{"formula": "Al5FeIr4", "sg": "P4/mmm", "xc": "DFT-r2SCAN", "magnetic moment [μB per atom]": 0.00}
{"formula": "LaO2ScTe", "sg": "I4mm", "xc": "DFT-r2SCAN", "lowest optical phonon frequency at Γ (imaginary shown as negative) [cm^-1]": 66.83}
{"formula": "AlAs4BIn2", "sg": "Amm2", "case": "under biaxial strain of +0.75% in the (001) plane", "xc": "MACE-MPA-0+D3(BJ) (machine-learned potential)", "lowest optical phonon frequency at Γ (imaginary shown as negative) [cm^-1]": 49.94}
{"formula": "AgCo3(11-20)", "sg": "P-6m2", "case": "5.2 Å slab", "xc": "DFT-HSE06", "electronic density of states near the Fermi level (within about 0.2 eV) [states/eV per atom]": 0.294, "maximum local spin moment [μ_B]": 2.154}
{"formula": "bcc K(110) on InSe(0001) (P63/mmc)", "xc": "r2SCAN+rVV10", "shortest interatomic distance across the interface [Å]": 3.13, "interface dipole [eV]": -2.18}
{"formula": "Na2ZnTiO4", "sg": "I-4", "xc": "DFT-r2SCAN", "EFG tensor eigenvalue Vzz for Zn [×10²¹ V/m²]": 0.83, "Zn quadrupolar asymmetry parameter ηQ": 0.00, "absolute value of eQV_zz/h at the zinc nucleus [MHz]": 2.45, "maximum zinc nuclear quadrupole resonance (NQR) frequency [MHz]": 0.735, "EFG tensor eigenvalue Vzz for Ti [×10²¹ V/m²]": 1.09, "Ti quadrupolar asymmetry parameter ηQ": 0.00}
{"formula": "BaSnS3", "sg": "Pnma", "xc": "r2SCAN+rVV10", "heat of formation [eV per atom]": -1.37}
{"formula": "Al3Fe9O2", "sg": "P-3m1", "xc": "DFT-PBEsol", "heat of formation [eV per atom]": -0.31}
{"formula": "Ba6In5N", "sg": "R-3c", "case": "Ba–In antisite pair, charge: 0", "xc": "DFT-r2SCAN", "formation energy of a close antisite pair [eV]": 2.02}
{"formula": "amorphous As–Te–Se (39 at.% As, 9 at.% Te and 52 at.% Se)", "xc": "r2SCAN+rVV10", "remark": "a learned potential made the glass; this method failed its lab check; its conductivities tend to be low", "Allen-Feldman thermal conductivity at 100 K [W/m-K]": 0.135, "Allen-Feldman thermal conductivity at 150 K [W/m-K]": 0.143, "Allen-Feldman thermal conductivity at 200 K [W/m-K]": 0.146, "Allen-Feldman thermal conductivity at 250 K [W/m-K]": 0.148, "Allen-Feldman thermal conductivity at 400 K [W/m-K]": 0.150, "Allen-Feldman thermal conductivity at 500 K [W/m-K]": 0.151}
{"formula": "Ag(001) on WO3(010) (monoclinic tungsten trioxide structure)", "xc": "r2SCAN+rVV10", "remark": "this method failed a lab check: a work of adhesion's change between two substrates", "ideal work of separation (W_sep) [J/m2]": 0.710, "work of adhesion (lesser of the work of separation and twice the metal surface energy) [J/m2]": 0.706, "equilibrium contact angle [°]": 117}
{"formula": "HfTaB3", "sg": "Cmcm", "xc": "DFT-r2SCAN", "real part of the dielectric function at 633 nm": 2.6, "ε″(633 nm)": 22}